DFT results

We ran r²SCAN on Ba2RhTaO6 (space group Fm-3m) and found that its energy above the convex hull is 17 meV/atom, its energy of cohesion is 6.19 eV atom⁻¹, its calculated density is 8.18 g/cm3 and its ΔEf with SOC is -2.736 eV atom⁻¹. When cubic GaAs(110) on a tetragonal InGaAs2(112) [zincblende (110)] substrate, fit 2 is calculated with r²SCAN+rVV10, the W_sep is 1.58 J/m^2, the minimum film–substrate interatomic distance is 2.46 Å and the potential energy step across the interfacial dipole layer is 0.09 eV. We ran r²SCAN on Sc2CoZn (space group #63) and found that its bare Drude plasma energy is 4.02 eV, its minimum unscreened ħω_p over polarizations is 3.66 eV, its lowest volume plasmon energy Ep is 13.68 eV, its solar absorptance of an opaque sample is 48 %, its VLT (10 nm film) is 29 % and its energy width ΔE of the hyperbolic window is 0.00 eV. We ran r²SCAN on a self-trapped electron in CdPtGeO5 (space group C2/c) and found that its polaron stabilization energy is 0.24 eV, its energy level below the conduction band minimum is 1.11 eV, its lattice deformation energy is 0.87 eV and its hopping barrier is 0.24 eV. When a Ge-on-P substitution in FeSi4P4 (space group #1) (1a site, fractional coordinates 0.63, 0.4, 0.12, growth limit where the defect forms most readily) is calculated with r²SCAN with HSE06 band edges, the midgap formation energy is 1.18 eV. When Li2PdP2O7 (space group #74) (at 600 kelvin) is calculated with r²SCAN, the κL along a in a single 100 nm grain is 1.9 W/m·K, the single-grain lattice thermal conductivity κl (b axis, 100 nm grain) is 2.9 W/m·K and the phonon thermal conductivity in the c direction inside one 100 nm grain is 1.4 W/m·K. When Li3La2NpS6 (space group C2/m) is calculated with r²SCAN, the NN Li–S separation is 2.71 Å, the NN Np–S separation is 2.81 Å and the NN La–S separation is 2.88 Å. When Pr2AlGe6 (space group C2/m) is calculated with r²SCAN, the maximum ρλ over the transport axes is 68.0 ×10⁻¹⁶ Ω m². When a Sb vacancy defect in RhSbAs (space group #14) is calculated with r²SCAN with HSE06 band edges, the 0–0 transition energy for hole capture starting from charge state -1 is 0.42 eV, the reorganization energy for hole capture by the q = -1 defect is 0.02 eV, the emission peak energy for radiative hole capture in charge state -1 is 0.41 eV and the emission bandwidth at room temperature for hole capture by a center of charge -1 is 0.07 eV. We ran MACE-MPA-0 (machine-learned potential) on SmAs2O4Br (space group P4/mmm) and found that its wavenumber of the lowest-lying optical phonon at the Brillouin zone centre (negative if imaginary) is -252.6 1/cm. When the 119Sn Mössbauer spectrum of Ca4AlSn3 (space group #140) is calculated with r²SCAN, the mean IS (vs. CaSnO3 or SnO2) is 1.87 mm/s. When NbVMo4 (space group #123) is calculated with r²SCAN, the formation energy is -0.11 eV atom⁻¹.